r²SCAN gives Cs2SrAs2O7 (C2/c, no. 15) a cell volume of 903.8 Å³, a number of atoms in the cell of 48 and a volume per atom of 18.83 Å³.